Calculated properties

- Pt3Pd in #139: DFT-r2SCAN density of states at the Fermi energy 1.41 per eV per atom
- Al2Y3Ca in #51: DFT-r2SCAN density of states at the Fermi energy 0.64 per eV per atom
- Cs3NaU2Te6 in C2/m: r2SCAN+rVV10 density of states at the Fermi energy 0.19 per eV per atom
- CrB-type titanium monoboride: DFT-r2SCAN density of states at the Fermi energy 0.46 per eV per atom